Simulation summary

| compound | case | functional | remark | transition level above valence band (+1/0) [eV] | transition level above valence band (0/-1) [eV] | transition level above valence band (+1/-1) [eV] |
|---|---|---|---|---|---|---|
| amorphous Al3O3N | interstitial H, mean over sites | r2SCAN | the same calculation in HSE06 failed its lab check in oxides; a learned potential made the glass | 3.74 | 1.17 | 2.46 |